| Compound | Space group | Method | Remark | Result |
|---|---|---|---|---|
| tetragonal LaPa3As | I4/mmm | r2SCAN | - | unit cell volume (20 atoms) 510.2 Å³; volume per atom 25.51 Å³ |
| CdHgBr4 | P-4m2 | PET-MAD-S 1.6+D3(BJ) (machine-learned potential) | - | unit cell volume 196.4 Å³; number of atoms in the cell 6 |
| trigonal Cs3NaZn2Cl8 | P-3m1 | r²SCAN+rVV10 | - | unit cell volume 425.9 Å³; number of atoms in the cell 14 |
| tetragonal NiCu2Si | I-4m2 | MACE-MPA-0 (machine-learned potential) | - | unit cell volume (Z = 2) 91.05 Å³; volume per atom 11.38 Å³ |
| rhombohedral BaMgC2O6 | R-3 | HSE06 | - | unit cell volume (hexagonal axes) 370.7 Å³; number of formula units Z 3 |
| Cu3InSe6 | Cmmm | BEEF-vdW | - | unit cell volume 456.3 Å³; number of formula units Z 2 |
| LiNbO3-type FeScO3 | - | r2SCAN | - | unit cell volume (hexagonal axes) 324.6 Å³; number of atoms in the cell 30 |
| tetragonal BaCdPt2Al | I-4m2 | PBEsol | doubtful: it relaxed to a cell whose proportions differ from the given one's by over 8% | unit cell volume 218.6 Å³; number of formula units Z 2 |
| orthorhombic SnSeS | Imma | PET-OMat-S (machine-learned potential) | - | unit cell volume (Z = 8) 625.1 Å³ |
| orthorhombic FeNi2Au | Cmcm | r2SCAN | - | unit cell volume 2038 Å³; number of atoms in the cell 160 |
| tetragonal ScTi4N5 | I4/mmm | r2SCAN | - | unit cell volume 196.4 Å³; number of formula units Z 2; volume per atom 9.820 Å³ |
| ZnSe (zinc(II) selenide) | - | vdW-DF-cx | - | unit cell volume 181.5 Å³; number of atoms in the cell 8 |
| tetragonal ordered In0.6Al0.4As | I-4m2 | r2SCAN | - | unit cell volume (20 atoms) 521.8 Å³; volume per atom 26.09 Å³ |
| tetragonal ordered Zr0.5Ti0.5O2 | I-4m2 | rigid-ion Morse (force field) | - | unit cell volume (12 atoms) 155.0 Å³ |
| hexagonal ScV2B6 | P6/mmm | SevenNet-l3i5 (machine-learned potential) | - | unit cell volume 151.9 Å³; number of atoms in the cell 18 |
| monoclinic La4Y2O9 | C2/m | PBEsol | - | unit cell volume 450.0 Å³; number of atoms in the cell 30 |
| chalcopyrite copper aluminum sulfide | I-42d | AM05 | - | unit cell volume (Z = 4) 290.7 Å³ |
| trigonal MnVAsP | P3m1 | PBEsol | - | unit cell volume 53.70 Å³; number of formula units Z 1 |
| orthorhombic CoGe2 (cobalt digermanide) | Cmce | SevenNet-l3i5 (machine-learned potential) | - | unit cell volume (24 atoms) 352.7 Å³ |
| CaMnSb2 | I4/mmm | PET-OMat-S (machine-learned potential) | not the ground state | unit cell volume (Z = 4) 401.9 Å³ |
| hexagonal Nb4Co3 | P6/mmm | LDA | - | unit cell volume 97.10 Å³; number of formula units Z 1; volume per atom 13.87 Å³ |
| trigonal Cs3H2F | P-3m1 | r²SCAN+D3(BJ) | - | unit cell volume 178.5 Å³; number of atoms in the cell 6; volume per atom 29.74 Å³ |
| C14H10N4O4 | P-1 | rVV10 | - | unit cell volume (Z = 1) 325.2 Å³ |
| orthorhombic As2Se3 (arsenic selenide) | Pnma | PBEsol | - | unit cell volume 472.5 Å³; number of atoms in the cell 20 |
| hexagonal ordered W0.5Mo0.5Te2 | P-6m2 | rev-vdW-DF2 | - | unit cell volume (6 atoms) 153.9 Å³ |
| Ho2Ge2O7 | Fd-3m | r2SCAN | - | unit cell volume (Z = 8) 963.6 Å³ |
| half-Heusler MgCuSn | - | PBE | - | unit cell volume 243.8 Å³; number of formula units Z 4 |
| Ba2ZrSnO6 | I4/m | r²SCAN+rVV10 | - | unit cell volume (20 atoms) 286.6 Å³ |
| AuInSn2 | P4mm | MACE-MPA-0 (machine-learned potential) | - | unit cell volume (Z = 1) 98.68 Å³ |
| BaAl2Ge2 | I4/mmm | r2SCAN | - | unit cell volume (Z = 2) 237.9 Å³ |
| rhombohedral InAlZnO4 | R3m | PBEsol | - | unit cell volume (hexagonal axes) 234.9 Å³; number of formula units Z 3 |
| monoclinic CsTa20Te3Se5 | Cm | r²SCAN+rVV10 | - | unit cell volume 1357 Å³; number of formula units Z 2 |